Formula  Space group  Theory  Remark  Result
Sr3SeTe2  Immm  PET-OMat-S (machine-learned potential)  -  cell volume V 429.1 Å³; number of atoms in the cell 12
Zr2In  Cmcm  HSE06  -  cell volume V 267.3 Å³; number of atoms in the cell 12
Au2Ag8InSb  C2/m  TM  -  cell volume V (24 atoms) 424.9 Å³
La6IrSn2  P-62m  r2SCAN  -  cell volume V 284.0 Å³; number of formula units Z 1
NbMoS4  P-6m2  r2SCAN+rVV10  -  cell volume V (6 atoms) 112.1 Å³
rock-salt VC  -  r2SCAN  -  cell volume V (8 atoms) 71.81 Å³
CaSnCl4  C2/m  HSE06+D3  -  cell volume V (Z = 2) 336.5 Å³
TeBr3  Cm  r2SCAN+D3(BJ)  -  cell volume V 548.4 Å³; number of formula units Z 4
In4Sb3P  P-43m  PBE  -  cell volume V 270.1 Å³; number of formula units Z 1
Na2MnTiS4  P2/m  r2SCAN  -  cell volume V 149.7 Å³; number of formula units Z 1
HfSTe  P6_3mc  PBE+D3(BJ)  -  cell volume V 151.4 Å³; number of atoms in the cell 6
Hf4AlC2  Cmcm  r2SCAN+rVV10  -  cell volume V 443.2 Å³; number of atoms in the cell 28
Sr2ZrRuO6  P4/mmm  PBE  -  cell volume V (10 atoms) 135.5 Å³
CuAl3  R-3m  PBEsol  -  cell volume V (hexagonal axes) 177.7 Å³; number of atoms in the cell 12; volume per atom 14.81 Å³
Si4C3Sn  P3m1  PBEsol  -  cell volume V 110.3 Å³; number of formula units Z 1
Ni2Si(P2O7)2  C2/c  r2SCAN+U  -  cell volume V 987.0 Å³; number of formula units Z 4
cubic ZrPt3  -  rSCAN  -  cell volume V 65.17 Å³; number of atoms in the cell 4
Pd3CuSn4  P-3m1  r2SCAN  -  cell volume V 157.7 Å³; number of atoms in the cell 8
LaCr12  I4/mmm  PBEsol  -  cell volume V (26 atoms) 337.9 Å³; volume per atom 12.99 Å³
Ba2CdZnSb2F2  P-4m2  r2SCAN+rVV10  -  cell volume V 197.3 Å³; number of formula units Z 1; volume per atom 24.66 Å³
rock-salt CaS  -  PBEsol  -  cell volume V (8 atoms) 178.7 Å³
BaZn2P2  Fmmm  MACE-MPA-0 (machine-learned potential)  doubtful: it relaxed to a cell whose proportions differ from the given one's by over 8%  cell volume V (20 atoms) 418.6 Å³
Ti3Bi  P6_3/mmc  HSE06  -  cell volume V 146.0 Å³; number of atoms in the cell 8
Li2AlGaSe4  C2  r2SCAN  -  cell volume V 371.7 Å³; number of formula units Z 2